G0W0@r2SCAN, before the exciton predicts that tetragonal Li1 O2 Sc1 (I4_1/amd) has a calculated QP gap Eg (G₀W₀, no e–h interaction) of 6.77 eV.